{"formula": "KSn", "sg": "Cmcm", "xc": "DFT-LDA", "volume of the unit cell [Å³]": 301.3, "number of formula units Z": 4, "volume per atom [Å³]": 37.66}
{"formula": "Sr3CaS4", "sg": "Cmmm", "xc": "MS0", "volume of the unit cell [Å³]": 428.3, "number of formula units Z": 2}